Computed values

- Sc2TiGa9 (P4/mmm): DFT (r2SCAN) first-neighbor distance r(Ga–Ga) 2.80 angstrom, closest Ti–Ga contact distance 2.80 angstrom, closest Sc–Ga contact distance 2.86 angstrom
- Ca$_{6}$In$_{5}$Ga (No. 65): DFT (r2SCAN) ΔE$_{f}$ -0.56 eV atom⁻¹
- CuNi$_{3}$O$_{6}$ (No. 65): r2SCAN+U density of states at the Fermi level 0.12 per eV per atom
- Na$_{3}$Rh$_{3}$SnO$_{8}$ (No. 166): r2SCAN shifted to the HSE06 gap long-wavelength refractive index 2.15, electronic dielectric constant 4.64, real part of the complex refractive index at 589 nm 2.24, birefringence Δn at long wavelengths 0.283, birefringence at a wavelength of 589 nm 0.329, ν$_{d}$ 17
- Ga$_{2}$B$_{2}$As$_{3}$Sb (No. 8): PET-OMAD-S (machine-learned potential) VRH shear modulus G 51.08 GPa, isotropic Young's modulus in the Voigt–Reuss–Hill (VRH) scheme 127.5 GPa, maximum zone-centre vibrational frequency of the computational cell 610.5 cm⁻¹, isotropic Poisson ratio (VRH) 0.247, Vickers hardness (empirical model) 7.713 GPa, longitudinal wave velocity of the polycrystalline aggregate 5.215 km s⁻¹
- La3ZnSi2 (Pnma): DFT (r2SCAN) orbital-resolved DOS at E$_{F}$ for La 5d (eV⁻¹ per La atom) 0.66, orbital-resolved DOS at E$_{F}$ for La 4f (eV⁻¹ per La atom) 0.056, orbital-resolved DOS at E$_{F}$ for Zn 3d (eV⁻¹ per Zn atom) 0.011, orbital-resolved DOS at E$_{F}$ for Si 3p (eV⁻¹ per Si atom) 0.12
- Na$_{2}$HfSi$_{2}$O$_{7}$ (No. 2), silicon-on-hafnium antisite: r2SCAN with HSE06 band edges (remark: further charges may be stable) full width at half maximum of the emission band at 300 K for electron capture at charge +1 0.93 eV
- AgP$_{15}$ (No. 2), tungsten dopant on a phosphorus site: the study of a defect (r2SCAN+rVV10, against HSE06's band edges) defect formation energy (DFE) with E$_{F}$ at the center of the band gap, under defect-favoring growth conditions 4.35 eV